Compound & Space group & Functional & Unit cell volume [Å³] & Number of atoms in the cell & Volume per atom [Å³] \\
\hline
HfTiPd$_{2}$Ge$_{4}$ & P4mm & DFT-r2SCAN & 131.1 & 8 & 16.38 \\